Computed values

According to r2SCAN, C11b Ti2Pd has an unscreened plasma energy ħω_pl of 4.6 eV, an rms Fermi velocity of 0.48 ×10⁶ m/s, an electron–phonon coupling-weighted log-average phonon energy ħω_log of 16 meV, a root-mean-square phonon energy ħω_2 weighted by electron–phonon coupling of 21 meV, a λ⟨(ħω)²⟩ of 130 meV² and a phonon energy ħω where cumulative λ(ω) reaches λ/2 of 13 meV.

According to r2SCAN, a (101)-oriented Fe4AlSi3 surface (space group P4/mmm, tetragonal) (outermost layer half a plane of Fe, subsurface 2 Si, 2 Fe and AlSi and, on the other side, outermost layer half a plane of Fe, subsurface AlSi, 2 Fe and 2 Si) has a mean E_surf of 2.89 J m⁻² and an isotropic part of the mean tensile surface stress of 2.7 N/m.

According to r2SCAN, Cs2CuF4 (space group Cmce) (at 300 K) has a lattice thermal conductivity of 1.3 W/(m·K), a lattice thermal conductivity κ_pure of isotopically pure material of 1.3 W/(m·K), a κ_lat (grain size 100 nm) of 1.0 W/(m·K), a lattice thermal diffusivity of 0.67 mm²/s, a volumetric heat capacity at constant volume of 1.94 MJ/(m³ K) and an anharmonic phonon line width in % of frequency (heat-capacity-weighted average) of 5.1.

According to r2SCAN, a tantalum atom occupying a hafnium lattice site in Hf2TiNbSi8 (space group C222, orthorhombic) (1/8 substitution) has a substitution energy of 0.04 eV.